Simulation summary

crystal & space group & system & theory & remark & result \\
\hline
tetragonal SrAu₂O₄ & No. 88 & O-site vacancy (V_O) & r2SCAN with HSE06 band edges & - & (0/-1) acceptor level above the valence band 2.47 eV; (0/-1) acceptor level below the conduction band 0.79 eV; (-1/-2) double acceptor level above the valence band 3.12 eV; (-1/-2) double acceptor level below the conduction band 0.13 eV \\
tetragonal YZnAsO & No. 129 & antisite Y on the Zn sublattice (Y_Zn) & DFT-HSE06 & - & (+1/-1) transition level above the valence band 1.23 eV; (+1/-1) transition level below the conduction band 0.57 eV; (-1/-2) double acceptor level above the valence band 1.67 eV; (-1/-2) double acceptor level below the conduction band 0.12 eV; (-2/-3) triple acceptor level above the valence band 1.72 eV; (-2/-3) triple acceptor level below the conduction band 0.08 eV \\
hexagonal La₃MgAlS₇ & No. 173 & Ca replacing La (Ca_La) & r2SCAN with HSE06 band edges & - & (+1/0) donor level above the valence band 0.25 eV; (+1/0) donor level below the conduction band 3.12 eV; (0/-1) acceptor level above the valence band 0.43 eV; (0/-1) acceptor level below the conduction band 2.94 eV \\
orthorhombic La₃AlO₆ & No. 36 & Fe replacing Al (Fe_Al) & DFT-HSE06 & - & (+2/+1) double donor level above the valence band 0.56 eV; (+2/+1) double donor level below the conduction band 5.24 eV; (+1/0) donor level above the valence band 0.87 eV; (+1/0) donor level below the conduction band 4.93 eV; (0/-1) acceptor level above the valence band 3.75 eV; (0/-1) acceptor level below the conduction band 2.05 eV \\
triclinic SrSbS₂F & No. 2 & F-site vacancy (V_F), 2i Wyckoff site with reduced coordinates (0.0, 0.25, 1.0) & r2SCAN+rVV10 with HSE06 band edges & - & (+1/0) donor level above the valence band 2.02 eV; (+1/0) donor level below the conduction band 0.04 eV \\
trigonal ordered Cd₀.₂Zn₀.₈S & No. 156 & S-site vacancy (V_S), 1b position, fractional coordinates 1/3, 2/3, 0.77 & r2SCAN with HSE06 band edges & further charges may be stable & (+2/0) transition level above the valence band 1.44 eV; (+2/0) transition level below the conduction band 1.12 eV \\
orthorhombic BaZn₂Si₂O₇ & No. 63 & interstitial H (Hᵢ) & r2SCAN with HSE06 band edges & - & (+1/-1) transition level above the valence band 4.03 eV; (+1/-1) transition level below the conduction band 1.24 eV \\
monoclinic calcium metavanadate & No. 12 & Cl replacing O (Cl_O), 4i Wyckoff site with reduced coordinates (0.09, 0, 0.73) & DFT-HSE06 & - & (+1/0) donor level above the valence band 2.19 eV; (+1/0) donor level below the conduction band 2.31 eV \\
orthorhombic Ba₂Nb₂O₇ & No. 36 & O-site vacancy (V_O), at (0, 0.3, 0.21), Wyckoff 4a & r2SCAN with HSE06 band edges & further charges may be stable & (+2/+1) double donor level above the valence band 3.53 eV \\
Y3IrO6 & R-3 & interstitial Y & DFT-HSE06 & - & (+2/+1) double donor level above the valence band 0.62 eV; (+2/+1) double donor level below the conduction band 3.23 eV; (+1/0) donor level above the valence band 0.84 eV; (+1/0) donor level below the conduction band 3.02 eV; (0/-1) acceptor level above the valence band 1.50 eV; (0/-1) acceptor level below the conduction band 2.35 eV \\
Hg3ZnS4 & P-43m & Fe on Zn's site & r2SCAN+rVV10 with HSE06 band edges & - & (+1/0) donor level above the valence band 0.96 eV; (+1/0) donor level below the conduction band 0.09 eV \\
monoclinic SrSnV₂O₈ & No. 15 & antisite vanadium on the Sn sublattice & r2SCAN with HSE06 band edges & - & (+1/0) donor level above the valence band 2.31 eV; (+1/0) donor level below the conduction band 2.54 eV; (0/-1) acceptor level above the valence band 3.36 eV; (0/-1) acceptor level below the conduction band 1.50 eV; (-1/-2) double acceptor level above the valence band 4.52 eV; (-1/-2) double acceptor level below the conduction band 0.33 eV \\
rhombohedral IGZO & No. 160 & W replacing Zn (W_Zn) & DFT-HSE06 & - & (+4/+3) transition level above the valence band 1.92 eV; (+4/+3) transition level below the conduction band 1.10 eV \\
monoclinic LiTlNd₂Mo₄O₁₆ & No. 15 & interstitial H (Hᵢ) & DFT-HSE06 & 4f levels left out & (+1/0) donor level above the valence band 2.42 eV; (+1/0) donor level below the conduction band 1.39 eV \\
β-antimony dioxide & No. 15 & C replacing O (C_O), frac. coords [0.19, 0.45, 0.68], Wyckoff symbol 8f & DD-RSH-CAM & - & (0/-1) acceptor level above the valence band 2.31 eV; (0/-1) acceptor level below the conduction band 1.93 eV; (-1/-2) double acceptor level above the valence band 2.64 eV; (-1/-2) double acceptor level below the conduction band 1.60 eV \\
tetragonal Ga₂TeS₂ & No. 109 & S self-interstitial (Sᵢ) & DFT-HSE06 & - & (+2/+1) double donor level above the valence band 0.06 eV; (+2/+1) double donor level below the conduction band 2.95 eV; (+1/0) donor level above the valence band 0.36 eV; (+1/0) donor level below the conduction band 2.66 eV; (0/-2) transition level above the valence band 2.57 eV; (0/-2) transition level below the conduction band 0.44 eV \\
orthorhombic K₂AgSb & No. 63 & Ba replacing K (Ba_K) & DFT-HSE06 & - & (+1/0) donor level above the valence band 1.64 eV; (+1/0) donor level below the conduction band 0.05 eV \\
m-zirconium(IV) oxide & - & Cl–N complex (Cl_O–N_O) & DFT-r2SCAN & - & (0/-1) acceptor level above the valence band 4.14 eV \\
PtSnSe & Pca21 & Br on Se's site & DFT-HSE06 & further charges may be stable & (+1/0) donor level above the valence band 0.64 eV; (+1/0) donor level below the conduction band 0.00 eV \\
monoclinic Ag₂Zn₃F₈ & No. 12 & Li replacing Zn (Li_Zn), at (0, 0, 0), Wyckoff 2a & r2SCAN with HSE06 band edges & further charges may be stable; Its formation energy is below zero at every Fermi level, so either the crystal takes up this defect in bulk, or a competing phase that would limit it isn't listed & (0/-1) acceptor level above the valence band 2.10 eV; (0/-1) acceptor level below the conduction band 1.50 eV \\
hexagonal Zr₂N₂Se & No. 194 & As replacing Se (As_Se) & DFT-HSE06 & - & (0/-1) acceptor level above the valence band 0.44 eV; (0/-1) acceptor level below the conduction band 0.72 eV \\
monoclinic hafnium(IV) oxide & No. 14 & C–Lu complex (C_O–Lu_Hf) & DFT-HSE06 & - & (+3/+2) triple donor level above the valence band 2.63 eV; (+3/+2) triple donor level below the conduction band 3.05 eV; (+2/0) transition level above the valence band 3.14 eV; (+2/0) transition level below the conduction band 2.55 eV; (0/-3) transition level above the valence band 3.44 eV; (0/-3) transition level below the conduction band 2.25 eV \\
triclinic ordered Ga₀.₅Al₁.₅O₃ & No. 2 & Al self-interstitial (Alᵢ) & DD-RSH-CAM & - & (+3/+1) transition level above the valence band 5.50 eV; (+3/+1) transition level below the conduction band 2.31 eV \\
orthorhombic Sc₃GaTe₆ & No. 36 & Sc self-interstitial (Scᵢ) & DFT-HSE06 & further charges may be stable & (+3/+2) triple donor level above the valence band 0.18 eV; (+3/+2) triple donor level below the conduction band 0.88 eV; (+2/+1) double donor level above the valence band 0.75 eV; (+2/+1) double donor level below the conduction band 0.30 eV \\